When TaNaO2 [P63/mmc] is calculated with hybrid DFT (HSE06), the calculated direct band gap is 2.38 eV, the calculated fundamental gap including spin–orbit effects is 2.29 eV and the calculated minimum direct band gap with spin-orbit coupling is 2.37 eV.